rhombohedral CdCN2(11-20) on monoclinic LuNbO4(110) by r2SCAN+rVV10 → work of separation W_sep 0.93 J m⁻², d_min (film–substrate) 2.21 Å, interface dipole potential step ΔV 0.22 eV
Pm-3m KMgF3(100) on P4mm BaTiO3(100), fit 3 by r2SCAN+rVV10 → work of separation W_sep 0.826 J m⁻², d_min (film–substrate) 2.11 Å, interface dipole potential step ΔV -0.521 eV
hexagonal LaCu2(0001) on ilmenite-type CaSnO3(0001) by r2SCAN+rVV10 (remark: this method failed a lab check: work of separation) → work of separation W_sep 1.46 J m⁻²
cubic AlP(100) on orthorhombic SrCaGe(001) by r2SCAN+rVV10 → work of separation W_sep 1.63 J m⁻², d_min (film–substrate) 2.32 Å, interface dipole potential step ΔV 2.46 eV
InSe(0001) [P-6m2] on orthorhombic BaTiO3(100) by r2SCAN+rVV10 → work of separation W_sep 0.34 J m⁻², d_min (film–substrate) 3.04 Å, interface dipole potential step ΔV -0.16 eV
fluorite-type NiSi2(110) on cubic GeTe(100) by r2SCAN+rVV10 (remark: this method failed a lab check: work of separation) → work of separation W_sep 0.95 J m⁻²
Pm-3m NiAl(110) on P63mc BeO(10-10) by r2SCAN+rVV10 (remark: this method failed a lab check: work of separation) → work of separation W_sep 0.59 J m⁻²
cubic CoSi(100) on cubic antiperovskite Ca3PN(100) by r2SCAN+rVV10 (remark: this method failed a lab check: work of separation) → work of separation W_sep 1.99 J m⁻²
tetragonal MgH2(110) on cubic LuNiSb(110) by r2SCAN+rVV10 → work of separation W_sep 1.53 J m⁻², d_min (film–substrate) 1.60 Å, interface dipole potential step ΔV -0.11 eV
tetragonal AlInP2(100) [zincblende (110)] on cubic SiC2N4(110) by r2SCAN+rVV10 → work of separation W_sep 0.757 J m⁻², d_min (film–substrate) 1.93 Å, interface dipole potential step ΔV 0.708 eV
cubic ZrRu(100) on orthorhombic AlGaN2(010) [wurtzite (10-10)] by r2SCAN+rVV10 (remark: this method failed a lab check: work of separation) → work of separation W_sep 3.01 J m⁻²
tetragonal MgF2(100) on rhombohedral LaAlO3(11-20) by r2SCAN+rVV10 → work of separation W_sep 1.85 J m⁻², d_min (film–substrate) 1.93 Å, interface dipole potential step ΔV 0.72 eV
cubic MgS(100) on cubic CuCl(110) by r2SCAN+rVV10 → work of separation W_sep 0.568 J m⁻², d_min (film–substrate) 2.22 Å, interface dipole potential step ΔV -0.787 eV
Pm-3m Ni3Ge(100) on I4/mmm Bi2O2Se(112) by r2SCAN+rVV10 (remark: this method failed a lab check: work of separation) → work of separation W_sep 2.15 J m⁻²
orthorhombic NaAlF4(010) on orthorhombic Ge2ON2(110) by r2SCAN+rVV10 → work of separation W_sep 0.74 J m⁻², d_min (film–substrate) 1.96 Å, interface dipole potential step ΔV -1.43 eV
Ce(111)/ZrC(001) interface by r2SCAN+rVV10 → work of separation W_sep 2.20 J m⁻², adhesion work (no more than twice the surface energy of the metal) 2.20 J m⁻², contact angle 58 °, film–substrate separation 2.37 Å